First-principles data

rVV10 run on potassium rhenium hydride K2ReH9 (P-62m, #189) finished: volume of the conventional unit cell = 423.0 Å³, number of formula units Z = 3, volume per atom = 11.75 Å³